{"compound": "Cs2Ga2Bi2O", "space_group": "No. 12", "method": "HSE06", "volume of the conventional unit cell [Å³]": 458.4, "number of atoms in the cell": 14, "volume per atom [Å³]": 32.74}
{"compound": "Ca5Pb4Al", "space_group": "No. 123", "method": "r²SCAN", "volume of the conventional unit cell [Å³]": 289.1, "number of atoms in the cell": 10}
{"compound": "AgNiRhF6", "space_group": "P42nm", "method": "PBE+U", "unit cell volume [Å³]": 245.3, "number of formula units Z": 2}
{"compound": "cubic perovskite PbZrO3", "method": "PBE", "unit cell volume [Å³]": 73.32, "number of atoms in the cell": 5}
{"compound": "TaNb3As2Sb2", "space_group": "No. 25", "method": "PBEsol", "unit cell volume [Å³]": 151.8, "number of atoms in the cell": 8}
{"compound": "BiSbTe3", "space_group": "No. 31", "method": "HSE06+D3", "cell volume V (20 atoms) [Å³]": 677.9, "volume per atom [Å³]": 33.89}
{"compound": "TaRu7", "space_group": "No. 225", "method": "r²SCAN", "volume of the unit cell [Å³]": 450.8, "number of formula units Z": 4}
{"compound": "MgFe2O3", "space_group": "P-1", "method": "r2SCAN+U", "unit-cell volume (24 atoms) [Å³]": 239.3}
{"compound": "Gd2Co2SiGe5", "space_group": "No. 38", "method": "PBEsol", "volume of the conventional unit cell (20 atoms) [Å³]": 338.9}
{"compound": "Pb3(CN2)S2", "space_group": "C2/m", "method": "r2SCAN+rVV10", "cell volume V (Z = 4) [Å³]": 708.5}
{"compound": "GaSc2BN4", "space_group": "Pmm2", "method": "rev-vdW-DF2", "unit-cell volume [Å³]": 111.9, "number of atoms in the cell": 8}
{"compound": "V2PdLi", "space_group": "No. 123", "method": "PBEsol", "volume of the conventional unit cell (4 atoms) [Å³]": 51.45}
{"compound": "scheelite-type YVO4", "space_group": "No. 88", "method": "rev-vdW-DF2", "conventional cell volume [Å³]": 285.0, "number of atoms in the cell": 24}
{"compound": "CsRhF4", "space_group": "No. 2", "method": "r²SCAN", "unit-cell volume (12 atoms) [Å³]": 219.7}
{"compound": "Na2Te", "space_group": "Fm-3m", "method": "LDA", "volume of the unit cell (Z = 4) [Å³]": 360.5, "volume per atom [Å³]": 30.04}
{"compound": "α-PbO", "method": "rev-vdW-DF2", "volume of the conventional unit cell (Z = 2) [Å³]": 81.93}
{"compound": "MgLi2SnSe3Te", "space_group": "No. 8", "method": "PET-OMat-S (machine-learned potential)", "volume of the conventional unit cell (Z = 2) [Å³]": 445.4, "volume per atom [Å³]": 27.84}
{"compound": "La2Ag4AlGa", "space_group": "R-3m", "method": "LDA", "unit cell volume (hexagonal axes) [Å³]": 494.8, "number of formula units Z": 3, "volume per atom [Å³]": 20.62}
{"compound": "SrAu2ZnSn", "space_group": "No. 119", "method": "r2SCAN+SOC", "cell volume V (10 atoms) [Å³]": 230.6}
{"compound": "Ba4PtAu", "space_group": "No. 12", "method": "HSE06", "volume of the unit cell (12 atoms) [Å³]": 586.0}
{"compound": "ScBrI2", "space_group": "No. 8", "method": "rVV10", "cell volume V (Z = 2) [Å³]": 329.9}
{"compound": "La2MgRuO6", "space_group": "No. 148", "method": "r²SCAN", "unit cell volume (hexagonal axes) [Å³]": 367.5, "number of atoms in the cell": 30, "volume per atom [Å³]": 12.25}
{"compound": "Ti2Ta2AgCu5", "space_group": "No. 99", "method": "PBEsol", "unit cell volume [Å³]": 143.1, "number of atoms in the cell": 10, "volume per atom [Å³]": 14.31}
{"compound": "Zr2CTl MAX phase", "method": "PW91", "volume of the unit cell [Å³]": 150.4, "number of formula units Z": 2}
{"compound": "NaGaCl3Br", "space_group": "No. 1", "method": "PBEsol", "unit cell volume [Å³]": 178.3, "number of formula units Z": 1, "volume per atom [Å³]": 29.72}
{"compound": "Na", "space_group": "C2/m", "method": "PBEsol", "remark": "doubtful", "cell volume (6 atoms) [Å³]": 213.3}
{"compound": "Ni3Ga4Al3", "space_group": "No. 229", "method": "r²SCAN", "unit cell volume [Å³]": 574.4, "number of atoms in the cell": 40, "volume per atom [Å³]": 14.36}
{"compound": "YZr3", "space_group": "P-6m2", "method": "r²SCAN", "volume of the conventional unit cell (Z = 1) [Å³]": 101.5}
{"compound": "SrPb2Te2Se", "space_group": "Immm", "method": "PET-OMat-S (machine-learned potential)", "cell volume (Z = 2) [Å³]": 412.5}
{"compound": "LiAg7Ga8O16", "space_group": "No. 12", "method": "r2SCANh", "unit cell volume [Å³]": 752.6, "number of atoms in the cell": 64}
{"compound": "PbSn5Te6", "space_group": "C2/m", "method": "PET-MAD-S 1.6 (machine-learned potential)", "conventional cell volume [Å³]": 792.5, "number of formula units Z": 2}
{"compound": "CdZnSeTe", "space_group": "No. 156", "method": "PET-OMAD-S (machine-learned potential)", "cell volume (4 atoms) [Å³]": 112.4, "volume per atom [Å³]": 28.11}